Calculated properties

When orthorhombic I3In2Na (space group Immm) (biaxially strained by -1.5% in the (010) plane) is calculated with r2SCAN, the E_strain is 2.453 meV/atom and the average in-plane stress (σxx + σyy)/2 (tensile > 0) is -0.689 GPa.

When rhombohedral Hg2S5SeZn4 (space group R3m) (biaxially strained by -1% in the (0001) plane) is calculated with r2SCAN, the E_strain is 1.616 meV/atom and the average in-plane stress (σxx + σyy)/2 (tensile > 0) is -1.188 GPa.

We ran MACE-MPA-0 (machine-learned potential) on cubic CoNi7 (space group Fm-3m) (biaxially strained by -1.5% in the (001) plane) and found that its E_strain is 4.507 meV/atom and its average in-plane stress (σxx + σyy)/2 (tensile > 0) is -4.580 GPa.

When α-silicon nitride (space group P31c) ([0001]–[11-20] shear strain: +1.8%) is calculated with PBEsol, the E_strain is 1.318 meV/atom and the shear stress σs is 2.222 GPa.

When hexagonal AlNi3U2 (space group P63/mmc) (ε_[11-20] = +2.4%, uniaxial) is calculated with SevenNet-0 (machine-learned potential), the E_strain is -12.62 meV/atom and the uniaxial stress (tension positive) is -2.957 GPa.